Calculations on Zn$_{3}$Zr$_{3}$Sc$_{2}$ in Immm with r²SCAN yield an Im ε$_{inter}$ at ħω = 3 eV of 15 and an Im ε$_{inter}$ at ħω = 5 eV of 6.2. With r²SCAN, we obtain for Li3Mg4Cu in P4/mmm an Im ε$_{inter}$ at ħω = 0.5 eV of 38, an Im ε$_{inter}$ at ħω = 0.75 eV of 12, an Im ε$_{inter}$ at ħω = 1 eV of 5.0, an Im ε$_{inter}$ at ħω = 1.25 eV of 5.7, an Im ε$_{inter}$ at ħω = 1.5 eV of 9.2 and an Im ε$_{inter}$ at ħω = 2 eV of 15. With r2SCAN+rVV10, we obtain for La6Si2SbTe3 in C2/m an Im ε$_{inter}$ at ħω = 0.5 eV of 0.36, an Im ε$_{inter}$ at ħω = 0.75 eV of 1.1, an Im ε$_{inter}$ at ħω = 1 eV of 5.9, an Im ε$_{inter}$ at ħω = 1.25 eV of 8.8, an Im ε$_{inter}$ at ħω = 1.5 eV of 9.0 and an Im ε$_{inter}$ at ħω = 2 eV of 6.9. With r2SCAN+rVV10, we obtain for La6NTe5 in C2/m an Im ε$_{inter}$ at ħω = 3 eV of 4.6 and an Im ε$_{inter}$ at ħω = 5 eV of 8.5.